Simulation summary

PBEsol predicts that SnAu₅ (No. 216) has an average DOS within approximately ±0.2 eV of the Fermi level of 0.572 states/eV per atom.
r²SCAN gives TiVC (No. 160) an average DOS within approximately ±0.2 eV of the Fermi level of 0.829 states/eV per atom, an average electron speed at the Fermi level of 2.843 10⁵ m/s, a direction-averaged Drude plasma frequency of 4.269 eV, a free-carrier plasma energy in the ab plane of 4.061 eV, a c-axis unscreened plasma energy of 4.655 eV and a bulk resistivity × MFP, directional mean of 9.177 10⁻¹⁶ Ω m².
revPBE gives Sn₂CuIn (No. 187) an average DOS within approximately ±0.2 eV of the Fermi level of 0.421 states/eV per atom.
PW91 gives HfZrC₂ (No. 141) an average DOS within approximately ±0.2 eV of the Fermi level of 0.140 states/eV per atom.